Calculated properties

According to PET-OMat-S (machine-learned potential), GaSbP2 (P-4m2) has a unit cell volume (4 atoms) of 101.0 Å³.
According to r2SCAN+U, triclinic Cu20O8(AsO4)7(SO4) (#1) has a unit cell volume (Z = 1) of 786.8 Å³.
According to MACE-MPA-0 (machine-learned potential), orthorhombic Cs3K2RbS6 (#44) (remark: doubtful: it relaxed to a cell whose proportions differ from the given one's by over 8%) has a unit cell volume (Z = 2) of 958.9 Å³.
According to r2SCAN, cubic MgCu2Ga (#225) has a unit cell volume of 219.7 Å³, a number of formula units Z of 4 and a volume per atom of 13.73 Å³.
According to PBEsol, trigonal CaMgRh2Si2 (#164) has a unit cell volume (6 atoms) of 103.2 Å³.
At the PBEsol level, orthorhombic Al2TaNbO8 (#30) shows a unit cell volume of 240.7 Å³ and a number of formula units Z of 2.
At the PBE+U level, Ruddlesden–Popper Sr3Fe2O5F2 shows a unit cell volume (Z = 2) of 334.1 Å³ and a volume per atom of 13.92 Å³.
At the HSE06 level, tetragonal TaNb5In2 (#139) shows a unit cell volume of 299.3 Å³ and a number of atoms in the cell of 16.
At the HSE06 level, orthorhombic perovskite sodium trifluorozincate shows a unit cell volume (Z = 4) of 237.4 Å³.
At the r2SCAN level, orthorhombic Ti2VWSi8 (#21) shows a unit cell volume (Z = 2) of 322.2 Å³.
At the PBE level, orthorhombic InHg3O2 (#51) shows a unit cell volume of 277.2 Å³ and a number of atoms in the cell of 12.
At the r2SCAN level, tetragonal FeCoCu2Be3 (#107) shows a unit cell volume of 137.2 Å³ and a number of formula units Z of 2.